Calculations on Fe–Nb–B metallic glass (70 at.% Fe, 5 at.% Nb and 25 at.% B) with r²SCAN (remark: a learned potential made the glass) yield a harmonic phonon specific heat at 100 K of 0.220 J g⁻¹ K⁻¹, a harmonic phonon specific heat at 150 K of 0.322 J g⁻¹ K⁻¹, a harmonic phonon specific heat at 200 K of 0.385 J g⁻¹ K⁻¹, a harmonic phonon specific heat at 250 K of 0.426 J g⁻¹ K⁻¹, a harmonic phonon specific heat at 300 K of 0.453 J g⁻¹ K⁻¹ and a harmonic phonon specific heat at 400 K of 0.486 J g⁻¹ K⁻¹.